L21 GaFe2Ti by PBEsol -> volume of the unit cell (Z = 4) 190.2 Å³
Ga2Hf2N (space group No. 1) by r2SCAN -> unit cell volume (Z = 15) 1136 Å³, volume per atom 15.14 Å³
TiGeSi (space group P2/c) by PET-OMat-S (machine-learned potential) -> conventional cell volume (Z = 4) 181.8 Å³
AgPt (space group P4/mmm) by EAM (force field) -> volume of the conventional unit cell (Z = 1) 30.63 Å³, volume per atom 15.31 Å³
NaBeSb (space group P63/mmc) by HSEsol -> volume of the unit cell (6 atoms) 135.7 Å³
Pt3Mg2Si (space group No. 166) by PBEsol -> cell volume V (hexagonal axes, Z = 3) 286.9 Å³, volume per atom 15.94 Å³
WV4 (space group No. 166) by HSE06 -> volume of the conventional unit cell (hexagonal axes) 203.9 Å³, number of atoms in the cell 15
TaAgI6 (space group No. 12) by rev-vdW-DF2 -> volume of the conventional unit cell (16 atoms) 581.1 Å³, volume per atom 36.32 Å³
Ti3Zn2In2 (space group Cmmm) by r2SCAN -> conventional cell volume (Z = 2) 242.8 Å³, volume per atom 17.34 Å³
InBNP (space group P-6m2) by optB86b-vdW -> volume of the conventional unit cell (Z = 1) 68.99 Å³
AlRu12Si3 (space group No. 123) by HSE12 -> unit-cell volume (16 atoms) 209.1 Å³
Mn9Ta2Sc (space group No. 166) by r2SCAN -> volume of the conventional unit cell (hexagonal axes, 36 atoms) 531.7 Å³